DFT results

| Formula | Space group | Functional | Result |
|---|---|---|---|
| orthorhombic PbSrGeO$_{4}$ | P2$_{1}$2$_{1}$2$_{1}$ | DFT (r2SCAN) | maximum Pockels coefficient r$_{max}$ 1.80 pm/V; maximum electro-optic figure of merit n³r 14.1 pm/V; maximum electro-optic figure of merit n³r/ε (ε along the field) 0.76 pm/V |
| AgZn2GaSe4 | I-42m | DFT (r2SCAN) | maximum Pockels coefficient r$_{max}$ 3.74 pm/V; maximum electro-optic figure of merit n³r 70.2 pm/V; maximum electro-optic figure of merit n³r/ε (ε along the field) 6.99 pm/V |
| Ag3PS4 | Pmn21 | DFT (r2SCAN) | maximum Pockels coefficient r$_{max}$ 3.89 pm/V; maximum electro-optic figure of merit n³r 66.2 pm/V; maximum electro-optic figure of merit n³r/ε (ε along the field) 6.76 pm/V |
| monoclinic Cu$_{3}$POSe$_{3}$ | Cm | DFT (r2SCAN) | maximum Pockels coefficient r$_{max}$ 8.86 pm/V; maximum electro-optic figure of merit n³r 219 pm/V; maximum electro-optic figure of merit n³r/ε (ε along the field) 21.6 pm/V |
| hexagonal MoO$_{3}$ | P6$_{3}$ | DFT (r2SCAN) | maximum Pockels coefficient r$_{max}$ 23.0 pm/V; maximum electro-optic figure of merit n³r 288 pm/V; maximum electro-optic figure of merit n³r/ε (ε along the field) 21.2 pm/V |
| tetragonal Ba$_{4}$Sb$_{2}$O | I4mm | r²SCAN and r²SCAN+rVV10 | maximum Pockels coefficient r$_{max}$ 5.36 pm/V; maximum electro-optic figure of merit n³r 113 pm/V; maximum electro-optic figure of merit n³r/ε (ε along the field) 6.21 pm/V |
| rhombohedral SnIn$_{2}$MgO$_{6}$ | R3 | DFT (r2SCAN) | maximum Pockels coefficient r$_{max}$ 1.45 pm/V; maximum electro-optic figure of merit n³r 12.0 pm/V; maximum electro-optic figure of merit n³r/ε (ε along the field) 0.98 pm/V |
| Ag2SiO3 | P212121 | DFT (r2SCAN) | maximum Pockels coefficient r$_{max}$ 0.32 pm/V; maximum electro-optic figure of merit n³r 2.82 pm/V; maximum electro-optic figure of merit n³r/ε (ε along the field) 0.32 pm/V |
| tetragonal HfCu$_{4}$S$_{4}$ | I-42m | DFT (r2SCAN) | maximum Pockels coefficient r$_{max}$ 3.11 pm/V; maximum electro-optic figure of merit n³r 65.9 pm/V; maximum electro-optic figure of merit n³r/ε (ε along the field) 7.28 pm/V |
| hexagonal InCa$_{3}$Na$_{3}$P$_{4}$ | P6$_{3}$mc | DFT (r2SCAN) | maximum Pockels coefficient r$_{max}$ 3.47 pm/V; maximum electro-optic figure of merit n³r 55.6 pm/V; maximum electro-optic figure of merit n³r/ε (ε along the field) 3.48 pm/V |
| LaYCu2O2Se2 | P4mm | DFT (r2SCAN) | maximum Pockels coefficient r$_{max}$ 1.00 pm/V; maximum electro-optic figure of merit n³r 19.8 pm/V; maximum electro-optic figure of merit n³r/ε (ε along the field) 1.28 pm/V |
| triclinic Zr$_{3}$HfO$_{8}$ | P1 | DFT (r2SCAN) | maximum Pockels coefficient r$_{max}$ 8.51 pm/V; maximum electro-optic figure of merit n³r 90.8 pm/V; maximum electro-optic figure of merit n³r/ε (ε along the field) 3.49 pm/V |
| tetragonal Bi$_{2}$RuNiZr$_{2}$ | I-42d | DFT (r2SCAN) | maximum Pockels coefficient r$_{max}$ 0.54 pm/V; maximum electro-optic figure of merit n³r 47.2 pm/V; maximum electro-optic figure of merit n³r/ε (ε along the field) 1.72 pm/V |
| verneite (Al$_{2}$Ca$_{3}$Na$_{2}$F$_{14}$) | - | DFT (r2SCAN) | maximum Pockels coefficient r$_{max}$ 0.34 pm/V; maximum electro-optic figure of merit n³r 0.95 pm/V; maximum electro-optic figure of merit n³r/ε (ε along the field) 0.14 pm/V; refractive index n 1.406 |
| rhombohedral NbCu$_{3}$Te$_{3}$S | R3m | r²SCAN and r²SCAN+rVV10 | maximum Pockels coefficient r$_{max}$ 1.80 pm/V; maximum electro-optic figure of merit n³r 48.5 pm/V; maximum electro-optic figure of merit n³r/ε (ε along the field) 5.21 pm/V |
| brushite CaHPO$_{4}$·2H$_{2}$O | - | r²SCAN and r²SCAN+rVV10 | maximum Pockels coefficient r$_{max}$ 1.59 pm/V; maximum electro-optic figure of merit n³r 6.14 pm/V; maximum electro-optic figure of merit n³r/ε (ε along the field) 1.00 pm/V |
| CuAl5Se8 | C2 | DFT (r2SCAN) | maximum Pockels coefficient r$_{max}$ 1.75 pm/V; maximum electro-optic figure of merit n³r 25.2 pm/V; maximum electro-optic figure of merit n³r/ε (ε along the field) 3.00 pm/V |
| trigonal ZnMgSe$_{2}$ | P3m1 | r²SCAN and r²SCAN+rVV10 | maximum Pockels coefficient r$_{max}$ 1.75 pm/V; maximum electro-optic figure of merit n³r 21.2 pm/V; maximum electro-optic figure of merit n³r/ε (ε along the field) 2.62 pm/V |